Simulation summary

Cu2Al2S3Se (C2), Mn substituting for Cu, 1 in 8 by DFT (r2SCAN) → lattice constant a 11.88 Å, lattice constant b 5.396 Å, lattice constant c 5.399 Å, mean distance from the doped site to its 4 nearest neighbours 2.407 Å, change in volume per atom 1.075 %
CuNbO<sub>3</sub>F (P-1, #2) by r²SCAN+U → bulk modulus 94 GPa
magnesium metasilicate ilmenite by DFT (r2SCAN) → bulk modulus 212 GPa; vs observed: bulk modulus = 212 GPa (ilmenite structure, 298 K, adiabatic)
Ca<sub>7</sub>Bi<sub>3</sub>N<sub>2</sub> (Cmmm, #65) by r²SCAN+rVV10 → permittivity at 633 nm (ε1) 7.9, permittivity at 633 nm (ε2) 3.0
ScPtPdIn (F-43m, #216) by DFT-PBEsol → volume 17.1 Å³/atom
Y5Al4 (C2/m) by DFT (r2SCAN) → electrons per atom (filled shells, Y 4d) 2.0, band centre from the Fermi level (filled shells, Y 4d) -1.33 eV, electrons per atom (filled shells, Al 3p) 2.5, band centre from the Fermi level (filled shells, Al 3p) -1.68 eV
amorphous Ga<sub>24</sub>Sb<sub>9</sub>Se<sub>67</sub> by r²SCAN+rVV10 (remark: a learned potential made the glass) → harmonic heat capacity (100 K) 0.217 J/(g K), harmonic heat capacity (150 K) 0.258 J/(g K), harmonic heat capacity (200 K) 0.278 J/(g K), harmonic heat capacity (250 K) 0.289 J/(g K), harmonic heat capacity (300 K) 0.295 J/(g K), harmonic heat capacity (400 K) 0.301 J/(g K)
β-silver metavanadate (Cm, #8), Sr<sub>Ag</sub>, 2a site at (0.3, 0, 0.91) by hybrid DFT (HSE06) (remark: further charges may be stable) → transition level above valence band (+1/0) 2.04 eV, transition level below conduction band (+1/0) 0.81 eV
potassium monophosphide (010) surface (P2<sub>1</sub>2<sub>1</sub>2<sub>1</sub>, #19), outermost layer K, subsurface P and K by r²SCAN+rVV10 → empty surface states below conduction bottom 0.43 eV, tensile surface stress averaged over directions 0.3 N/m
Fe4Ni7Zn (P-1) by r²SCAN + SOC → spin magnetisation 1.39 T
CrFe<sub>3</sub>B<sub>3</sub> (Pnma, #62), double counting: fixed, bands: pbesol, kelvin: 600 by PBEsol+DMFT at 600 K with a fixed double counting, paramagnetic → paramagnet's gap by DMFT 0.0 eV, mass enhancement by DMFT 2.89, electronic heat capacity coefficient γ by DMFT, per formula unit 97.3 mJ/(mol K²), lasting local moment by DMFT 1.38 μB, instantaneous local moment by DMFT 2.12 μB
PtAg2 (Immm), (031) surface by r²SCAN+rVV10 → work function 4.98 eV